Simulation summary

| Formula | Space group | Theory | Energy above hull [meV/atom] | Cohesive energy [eV/atom] | States at Fermi level [per eV per atom] | Unenhanced Sommerfeld coefficient [mJ/(mol K²)] | Density [g/cm³] |
|---|---|---|---|---|---|---|---|
| monoclinic Y8Rh5C12 | C2/m | r²SCAN | 0.0 | 6.57 | 0.20 | 11.8 | 6.22 |